First-principles data

| Formula | Symmetry | Method | Result |
|---|---|---|---|
| SnSrCs₂Te₄ | I4̄2m | MS1 | unit cell volume 723.0 Å³; number of formula units Z 2 |
| KReCl5F | I4mm | DFT-PBEsol | unit cell volume 575.8 Å³; number of formula units Z 2 |
| In₃PAs₂ | Imm2 | optB86b-vdW | unit cell volume 335.2 Å³; number of formula units Z 2 |
| SnCu₄SiS₆ | Cm | hybrid DFT (HSE06) | unit cell volume 459.0 Å³; number of atoms in the cell 24; volume per atom 19.12 Å³ |
| Zr₃KC₂O₂ | P3m1 | DFT-PBEsol | unit cell volume (8 atoms) 108.0 Å³; volume per atom 13.50 Å³ |
| Lu2Hf2O7 | P1 | DFT (r2SCAN) | unit cell volume 271.5 Å³; number of formula units Z 2; volume per atom 12.34 Å³ |
| Al₄NiRu₃ | Pmmm | DFT (r2SCAN) | unit cell volume 103.3 Å³; number of formula units Z 1 |
| calcium acetylide | Cmc2₁ | DFT (r2SCAN) | unit cell volume (12 atoms) 194.2 Å³ |